[HSE03] C15 Cr₂Zr: unit cell volume (Z = 8) = 353.0 Å³
[r2SCAN] Na₄Rb₂KCsTe₄ (I4mm, #107): conventional cell volume = 906.9 Å³, number of formula units Z = 2, volume per atom = 37.79 Å³
[PET-OMat-S (machine-learned potential)] Zn₂Ni₂NbTi (P3̄m1, #164): volume of the unit cell = 82.73 Å³, number of formula units Z = 1, volume per atom = 13.79 Å³
[SevenNet-l3i5 (machine-learned potential)] Sc₄BaO₇ (Pmmn, #59): unit cell volume = 376.7 Å³, number of atoms in the cell = 24, volume per atom = 15.70 Å³
[SevenNet-0 (machine-learned potential)] ScCuSrN (P4/nmm, #129): unit cell volume (Z = 2) = 159.1 Å³, volume per atom = 19.88 Å³
[r2SCAN] Pb (Fm-3m): unit-cell volume = 124.6 Å³, number of atoms in the cell = 4
[r2SCAN] CaBa₂Te₃ (P3̄m1, #164): cell volume (6 atoms) = 239.9 Å³
[r²SCAN+U] Mn₁₅LiO₃₂ (Fmmm, #69): volume of the conventional unit cell (192 atoms) = 1786 Å³
[WC] SrCaSb2O2Se3 (Cm): conventional cell volume = 402.3 Å³, number of formula units Z = 2
[Stillinger-Weber (force field)] Hg2Zn4Se3Te3 (P3m1): cell volume (Z = 1) = 324.4 Å³
[r2SCAN] Cs3VO4 (Imm2): cell volume = 384.0 Å³, number of formula units Z = 2
[PET-MAD-S 1.6 (machine-learned potential)] YZrZn2 (Fm-3m): conventional cell volume (16 atoms) = 327.8 Å³
[TPSS] Ge₃C (Imm2, #44): cell volume V (Z = 4) = 282.0 Å³, volume per atom = 17.62 Å³
[PBEsol] Sb₂RuFeO₆ (R3, #146): unit cell volume (hexagonal axes) = 365.6 Å³, number of atoms in the cell = 30
[PBE+D3(BJ)] AlIn3N4 (Imm2): unit cell volume = 225.7 Å³, number of formula units Z = 2, volume per atom = 14.10 Å³
[r2SCAN] TlNaF₂ (R3̄m, #166): unit cell volume (hexagonal axes) = 195.2 Å³, number of formula units Z = 3
[PBEsol] AuCs₂Br (Cmcm, #63): unit cell volume (16 atoms) = 683.7 Å³
[PET-MAD-S 1.6 (machine-learned potential)] GaKSi (P6₃/mmc, #194): unit cell volume = 159.3 Å³, number of atoms in the cell = 6
[LDA] manganese ditelluride (P6₃/mmc, #194) (remark: doubtful): cell volume = 130.8 Å³, number of atoms in the cell = 6
[PBEsol] KBe2BO3F2 (R32): unit-cell volume (hexagonal axes, Z = 3) = 319.9 Å³
[PBEsol] MgSrC₄ (C2/m, #12): conventional cell volume = 362.0 Å³, number of formula units Z = 4
[MACE-MPA-0 (machine-learned potential)] Sr2SCl2 (Ibam): cell volume V = 691.7 Å³, number of formula units Z = 4, volume per atom = 34.59 Å³
[HSE06] CuBeGaSe3 (Cm): unit cell volume (Z = 2) = 244.1 Å³
[r2SCAN] Heusler GaNbCo₂: cell volume (Z = 4) = 207.8 Å³